{"formula": "WMnIr6", "sg": "P4/mmm", "xc": "DFT-r2SCAN", "plasma frequency [eV]": 5.37, "rms Fermi velocity [×10⁵ m/s]": 5.30, "resistivity times mean free path [×10⁻¹⁶ Ω m²]": 10.1, "lowest plasma frequency [eV]": 4.76, "highest plasma frequency [eV]": 5.65, "resistivity times mean free path along best axis [×10⁻¹⁶ Ω m²]": 9.25}
{"formula": "CaInAl", "sg": "Pnma", "xc": "DFT-r2SCAN", "plasma frequency [eV]": 3.32, "rms Fermi velocity [×10⁵ m/s]": 5.82, "resistivity times mean free path [×10⁻¹⁶ Ω m²]": 27.7, "lowest plasma frequency [eV]": 2.58, "highest plasma frequency [eV]": 3.67, "resistivity times mean free path along best axis [×10⁻¹⁶ Ω m²]": 23.6}
{"formula": "CaPtInGa", "sg": "C2/m, monoclinic", "xc": "DFT-r2SCAN", "plasma frequency [eV]": 4.66, "rms Fermi velocity [×10⁵ m/s]": 6.59, "resistivity times mean free path [×10⁻¹⁶ Ω m²]": 15.8, "lowest plasma frequency [eV]": 3.87, "highest plasma frequency [eV]": 5.24, "resistivity times mean free path along best axis [×10⁻¹⁶ Ω m²]": 12.9}
{"formula": "TiNb2Ir", "sg": "Ama2", "xc": "DFT-r2SCAN", "plasma frequency [eV]": 4.11, "rms Fermi velocity [×10⁵ m/s]": 3.85, "resistivity times mean free path [×10⁻¹⁶ Ω m²]": 11.9, "lowest plasma frequency [eV]": 3.94, "highest plasma frequency [eV]": 4.29, "resistivity times mean free path along best axis [×10⁻¹⁶ Ω m²]": 10.8}
{"formula": "Mn3Cr3Te8", "sg": "R-3m, rhombohedral", "xc": "r2SCAN+rVV10", "plasma frequency [eV]": 1.59, "rms Fermi velocity [×10⁵ m/s]": 3.57, "resistivity times mean free path [×10⁻¹⁶ Ω m²]": 75.1, "lowest plasma frequency [eV]": 1.09, "highest plasma frequency [eV]": 1.79, "resistivity times mean free path along best axis [×10⁻¹⁶ Ω m²]": 61.1}
{"formula": "Ir2ZnIn4", "sg": "R-3m, rhombohedral", "xc": "DFT-r2SCAN", "plasma frequency [eV]": 4.93, "rms Fermi velocity [×10⁵ m/s]": 6.83, "resistivity times mean free path [×10⁻¹⁶ Ω m²]": 14.8, "lowest plasma frequency [eV]": 4.37, "highest plasma frequency [eV]": 5.19, "resistivity times mean free path along best axis [×10⁻¹⁶ Ω m²]": 13.9}
{"formula": "NpAu2Si2", "sg": "I4/mmm, tetragonal", "xc": "DFT-r2SCAN", "plasma frequency [eV]": 3.80, "rms Fermi velocity [×10⁵ m/s]": 6.24, "resistivity times mean free path [×10⁻¹⁶ Ω m²]": 22.7, "lowest plasma frequency [eV]": 3.56, "highest plasma frequency [eV]": 3.91, "resistivity times mean free path along best axis [×10⁻¹⁶ Ω m²]": 22.7}
{"formula": "Y5Ge2O12", "sg": "C2/m, monoclinic", "xc": "DFT-r2SCAN", "plasma frequency [eV]": 0.91, "rms Fermi velocity [×10⁵ m/s]": 0.95, "resistivity times mean free path [×10⁻¹⁶ Ω m²]": 64.5, "lowest plasma frequency [eV]": 0.64, "highest plasma frequency [eV]": 1.27, "resistivity times mean free path along best axis [×10⁻¹⁶ Ω m²]": 39.3}
{"formula": "MgRuBi", "sg": "P4/nmm", "xc": "DFT-r2SCAN", "plasma frequency [eV]": 3.48, "rms Fermi velocity [×10⁵ m/s]": 4.00, "resistivity times mean free path [×10⁻¹⁶ Ω m²]": 17.2, "lowest plasma frequency [eV]": 2.61, "highest plasma frequency [eV]": 3.84, "resistivity times mean free path along best axis [×10⁻¹⁶ Ω m²]": 14.9}
{"formula": "YTiNi", "sg": "P4/nmm, tetragonal", "xc": "DFT-r2SCAN", "plasma frequency [eV]": 3.32, "rms Fermi velocity [×10⁵ m/s]": 2.85, "resistivity times mean free path [×10⁻¹⁶ Ω m²]": 13.3, "lowest plasma frequency [eV]": 3.02, "highest plasma frequency [eV]": 3.46, "resistivity times mean free path along best axis [×10⁻¹⁶ Ω m²]": 12.4}
{"formula": "BiGeTe3", "sg": "C2/m, monoclinic", "xc": "r2SCAN+rVV10", "plasma frequency [eV]": 0.64, "rms Fermi velocity [×10⁵ m/s]": 3.54, "resistivity times mean free path [×10⁻¹⁶ Ω m²]": 489, "lowest plasma frequency [eV]": 0.38, "highest plasma frequency [eV]": 0.96, "resistivity times mean free path along best axis [×10⁻¹⁶ Ω m²]": 249}
{"formula": "NbPd9Sn2", "sg": "P4/mmm, tetragonal", "xc": "DFT-r2SCAN", "plasma frequency [eV]": 2.29, "rms Fermi velocity [×10⁵ m/s]": 3.07, "resistivity times mean free path [×10⁻¹⁶ Ω m²]": 31.3, "lowest plasma frequency [eV]": 1.78, "highest plasma frequency [eV]": 2.50, "resistivity times mean free path along best axis [×10⁻¹⁶ Ω m²]": 26.6}